- pyrite-type RuS2 (Pa-3): DFT-LDA cell length a 5.550 Å [lab value: a = 5.6 Å (pyrite, 298 K, X-ray diffraction)]